DFT results

r2SCAN+rVV10 run on LaYBiTe (R3m) finished: ρλ product along the least favorable axis = 23.7 ×10⁻¹⁶ Ω m²
r²SCAN run on tetragonal Y₂Rh₅Zn₂Sn (P4/mbm) finished: ρλ product along the least favorable axis = 25.3 ×10⁻¹⁶ Ω m²
r²SCAN run on tetragonal ordered Mg₁.₅Zn₀.₅Cu (P4/mmm) finished: ρλ product along the least favorable axis = 9.97 ×10⁻¹⁶ Ω m²
r²SCAN run on tetragonal CoIn₃ (P4₂/mnm) finished: ρλ product along the least favorable axis = 44.7 ×10⁻¹⁶ Ω m²
r²SCAN run on orthorhombic Zr₆CoZn₅ (Immm) finished: ρλ product along the least favorable axis = 29.7 ×10⁻¹⁶ Ω m²
r²SCAN run on BaYZn2Ge2 (P-3m1) finished: ρλ product along the least favorable axis = 45.9 ×10⁻¹⁶ Ω m²
r2SCAN+U run on monoclinic Ag₃Ni₂PtO₆ (C2/m) finished: ρλ product along the least favorable axis = 35.6 ×10⁻¹⁶ Ω m², degree of spin polarization of the current = 100 %
r²SCAN run on monoclinic YAg₂Zn₂ (C2/m) finished: ρλ product along the least favorable axis = 19.8 ×10⁻¹⁶ Ω m²
r2SCAN+U run on monoclinic Mn₂O₃F (C2) finished: ρλ product along the least favorable axis = 124 ×10⁻¹⁶ Ω m², degree of spin polarization of the current = 100 %
r²SCAN run on tetragonal LaAu₂In₂ (P4/nmm) finished: ρλ product along the least favorable axis = 19.3 ×10⁻¹⁶ Ω m²
r²SCAN run on orthorhombic CuGa (Pnma) finished: ρλ product along the least favorable axis = 16.4 ×10⁻¹⁶ Ω m²
r²SCAN run on tetragonal LaTcSi (P4/nmm) finished: ρλ product along the least favorable axis = 27.0 ×10⁻¹⁶ Ω m²